Computed values

r2SCAN+rVV10 run on hexagonal BaMo3Te3 in #176 finished: unit cell volume (14 atoms) = 363.3 Å³